Simulation summary

r2SCAN gives Ca$_{3}$Pt$_{4}$Al$_{7}$ (C2/m) (remark: −3.31 eV on another face) a r2SCAN adsorption energy difference (OH minus OOH) of -3.685 eV.